Within Boltzmann equation in PET-OMat, on a structure that the potential relaxed and DFT didn't, BaSrMnUO6 (Pc) (temperature: 300) is found to have a MLIP-BTE ⟨κ_lat⟩ at 300 K of 1.92 W m-1 K-1, a largest principal value of the lattice thermal conductivity tensor at 300 K (machine learning interatomic potential, phonon BTE) of 2.05 W m-1 K-1, a smallest principal value of the MLIP-based BTE lattice thermal conductivity tensor at 300 K of 1.82 W m-1 K-1, a MLIP-based Boltzmann-transport lattice thermal conductivity anisotropy (highest/lowest direction) at 300 K of 1.13, a mean lattice contribution to the thermal conductivity at 300 K with all elements monoisotopic (Boltzmann equation, machine-learnt potential) of 1.92 W m-1 K-1 and a MLIP-predicted mean relative line width of the phonon modes at 300 K from the Peierls-Boltzmann equation of 4.64 %.